| compound | symmetry | functional | remark | AlB3PAs3–AlB3PSb3 mixing energy (Pm endmembers as reference) [meV atom⁻¹] |
|---|---|---|---|---|
| monoclinic Al2B6P2Sb5As | Cm | PET-MAD-S 1.6 (machine-learned potential) | doubtful: the cell and its end members may not have kept one structure | -25.11 |